[DFT (r2SCAN)] YCoNi3Sn6 (#8): average volume per atom = 19.2 Å³ per atom
[DFT (r2SCAN)] HfCoCu (Cmcm): resistivity–mean free path product along the worst axis = 14.5 ×10⁻¹⁶ Ω m²
[DFT (r2SCAN)] Pt3CuAu2 (#164): elastic modulus c11 = 329 GPa, elastic modulus c12 = 165 GPa, elastic modulus c13 = 160 GPa, elastic modulus c33 = 283 GPa, elastic modulus c44 = 31.1 GPa, elastic modulus c14 = 10.9 GPa
[HSE06 with spin–orbit coupling] Ca2GeS3 (#71), mobile holes (h⁺): thermoelectric power at 600 K and a carrier density of 1e+18 cm⁻³ = 694 μV/K, thermoelectric power at 600 K and a carrier density of 1e+19 cm⁻³ = 496 μV/K, thermoelectric power at 600 K and a carrier density of 1e+20 cm⁻³ = 298 μV/K, thermoelectric power at 600 K and a carrier density of 1e+21 cm⁻³ = 105 μV/K
[SevenNet-0+D3(BJ) (machine-learned potential)] In2Ga2S3Se (#8), (100) in-plane biaxial strain of +2%: frequency of the lowest Γ-point optical mode (negative values denote imaginary frequencies) = 30.88 cm⁻¹
[DFT (r2SCAN)] Y2PdSi (#38): absorption cross section per unit volume of a small sphere in water from 400 to 700 nm = 21 μm²/μm³, absorption cross section per unit volume of a small sphere in water from 700 to 1350 nm = 6.2 μm²/μm³
[DFT (r2SCAN)] Al4TaNb3O16 (P2): ΔEf = -3.11 eV per atom
[hybrid DFT (HSE06)] CoRhF6 (#5): magnitude of the largest Co magnetic moment within atomic spheres = 2.68 μB, magnitude of the largest Rh magnetic moment within atomic spheres = 0.62 μB
[r2SCAN+U] BaMoOF4 (#57): E_hull = 0.0 meV/atom, volumetric mass density = 5.17 g/cm³
[r2SCAN+U+rVV10] InCrI6 (C2): average Bader charge of In = 1.22 e, average Bader charge of Cr = 1.26 e, average Bader charge of I = -0.41 e
[r2SCAN+rVV10] amorphous Ge23Sb11Se42S24 (remark: a learned potential made the glass; this method failed its lab check; its conductivities tend to be low): thermal conductivity (Allen-Feldman, 300 K) = 0.150 W/(m·K), thermal diffusivity coefficient at 300 K = 0.115 mm²/s
[DFT (r2SCAN)] Mn3FeCo4 (#123): N(EF) = 0.64 per eV per atom
[r2SCAN+rVV10] ordered Hf0.5Zr0.5Br4 (#3): ΔEf = -1.58 eV per atom
[r2SCAN+rVV10] PbIBr (#62): splitting of the top two valence bands = 0.00 eV
[r2SCAN+rVV10] Rb2Sc2PaSe6 (#12): magnitude of the spin contribution to the protactinium magnetic moment in the presence of SOC = 0.86 μB, net spin magnetic moment including spin–orbit interaction = 0.93 μB per formula unit
[r2SCAN+rVV10] SrPd3Bi3 (#176): N(EF) = 0.56 per eV per atom